When a Fe_Co center in YCoAl5 [#123] (16.7% Fe-doped) is calculated with r2SCAN, the mean density of states in a window of roughly ±0.4 eV centred on E_F is 0.300 states/eV per atom.